Calculated properties

formula	symmetry	system	functional	result
ZrMo2SiC4	P3m1	(11-20) surface, 8.5 Å film	DFT-r2SCAN	work function 3.92 eV
CoLiAs₂O₇	C2	-	PBE+U	magnetic moment 0.00 μB/atom
protactinium plutonium zirconium nitride Pa₂Pu₃ZrN₆	C2/m	-	DFT-r2SCAN	volume 14.8 Å³/atom
C₃H₁₈N₃Na₃O₉S₃	R3̄	-	r2SCAN+rVV10 shifted to the HSE06 gap	E_onset (direct absorption, α = 1/μm) 4.27 eV; computed offset of the absorption onset above the band gap 0.07 eV; E_onset (direct absorption, α = 10/μm) 4.66 eV; direct optical absorption coefficient α at λ = 589 nm 0.00 per μm; η_max of an ideal 0.5 μm thick solar cell (direct transitions only) 0.0 %